Computed values

Formula & Space group & System & Functional & Remark & Result \\
\hline
Rb3TaTe4 & I-43m & +3.6% biaxial strain in the (001) plane & r²SCAN & - & electron effective mass 0.85 m_e \\
NiRhF₆ & R3̄, rhombohedral & +1.2% biaxial strain in the (0001) plane & MS0 & - & calculated band gap 0.61 eV \\
Ag3Au4Ga & Immm & - & r²SCAN & - & colour CIELAB (L*) 90; colour CIELAB (a*) 0.00; colour CIELAB (b*) 15; colour CIELAB (C*) 15 \\
P6₃/mcm Nb₅N₆(0001) deposited on Fddd TiGe₂(010) & - & - & r2SCAN+rVV10 & - & work of separation 2.24 J/m²; shortest distance across 2.74 Å; contact potential -1.09 eV \\
I4̄2d AgGaS₂(110)/I4̄2d MgSiAs₂(110) heterointerface & - & - & r2SCAN+rVV10 with HSE06 band edges & not checked against measurements & valence offset (film less substrate) -0.73 eV; conduction offset (film less substrate) -0.21 eV \\
Rb₂PdSeS & C2/m, monoclinic & - & MACE-MPA-0 (machine-learned potential) & - & shear modulus (Hill average) 11.85 GPa; Young's modulus (Hill average) 31.07 GPa; highest zone-centre vibration of the computed cell 290.0 cm⁻¹; energy of mixing from Rb2PdS2 and Rb2PdSe2 in the Immm structure 5.987 meV/atom; Poisson's ratio (Hill average) 0.311; longitudinal speed of sound in a polycrystal 3.118 km/s \\
Cd₈SSe₂Te₅ & Pmm2, orthorhombic & - & HSE & - & calculated smallest direct gap 1.185 eV \\
BaV2O2F8 & P-1 & - & HSE & - & formation energy -3.15 eV/atom \\
Cu₂Au₈Al & C2/m, monoclinic & - & r²SCAN & - & reflectance (450 nm) 48 %; reflectance (550 nm) 64 %; reflectance (633 nm) 78 %; reflectance (650 nm) 80 % \\
YPo & P6₃/mmc, hexagonal & - & HSE & - & calculated band gap 0.00 eV \\
Ti₂TeSe₅ & Pm, monoclinic & - & r²SCAN & - & density of states within about 0.4 eV of the Fermi level 0.178 states/eV per atom \\
Ia3̄ La₂O₃(110) deposited on Amm2 BaTiO₃(010) & - & - & r2SCAN+rVV10 & - & work of separation 1.92 J/m²; shortest distance across 1.90 Å; interface dipole -1.64 eV \\
ScHfCo₂Al₄ & Amm2, orthorhombic & - & r²SCAN & - & absorption of a small sphere in water (400 to 700 nm) 16 μm²/μm³; absorption of a small sphere in water (700 to 1350 nm) 5.4 μm²/μm³ \\
SrCa₂Zn₂Ga₂ & R3̄m, rhombohedral & - & r²SCAN & - & volume 25.6 Å³/atom \\
aragonite calcium carbonate & - & - & r²SCAN & - & calculated band gap 4.90 eV \\
In₂AlAs₃ & I4̄m2, tetragonal & - & r2SCAN+rVV10 & - & rms displacement along one axis at 298 K (In) 0.106 Å; rms displacement along one axis at 298 K (Al) 0.098 Å; rms displacement along one axis at 298 K (As) 0.096 Å \\
Co2InSnO6 & R3 & - & r2SCAN+U & - & highest phonon frequency 660 cm-1; mean phonon frequency 370 cm-1; Debye temperature of the mean phonon frequency 709 K; widest phonon gap 30 cm-1; zero point energy 68.8 meV/atom; isochoric specific heat at 298 K 0.421 J/(g K) \\
Ta₂FeCoIr₂Zn₂ & P4̄m2, tetragonal & - & r²SCAN & - & magnetic moment 0.00 μB/atom \\
Ba₂SmMgN₃ & C2/m, monoclinic & - & r²SCAN & 4f moments left out & magnetic moment 0.00 μB/atom \\
Ca₂Mn(BO₃)₂ & C2/m, monoclinic & - & r2SCAN+U & - & field gradient Vzz (Ca) -0.79 ×10²¹ V/m²; field gradient's asymmetry (Ca) 0.70; quadrupole coupling size (Ca) 0.780 MHz; highest NQR line (Ca) 0.158 MHz; field gradient Vzz (Mn) -3.18 ×10²¹ V/m²; field gradient's asymmetry (Mn) 0.46 \\
H4GeNCl3 & R3 & at 2 GPa & HSE06+D3 & - & calculated smallest direct gap 1.871 eV \\
Ag₂AuGe₂Si₃P₆ & Cm, monoclinic & - & perturbation theory (r2SCAN) & - & electronic permittivity, as AMSET was given it 17.3 \\
CaY₂Te₄ & P2/m, monoclinic & - & r2SCAN+SOC & The undoped crystal's own electrons and holes change the coefficient by 10 μV/K or more up to 10¹⁹ per cm³ at 900 K, and the second set's often at heavier doping and lower temperature too. Those values hang on the gap, and on giving electrons and holes the same relaxation time. r2SCAN usually makes a gap too narrow. HSE06 gives these bands a gap of 0.90 eV & undoped Seebeck coefficient with scattering by density of states (300 K) 245 μV/K; undoped Seebeck coefficient with scattering by density of states (600 K) 43 μV/K \\
GaBSb₂ & R3m, rhombohedral & - & GGA-PBEsol & - & density of states within about 0.4 eV of the Fermi level 0.112 states/eV per atom \\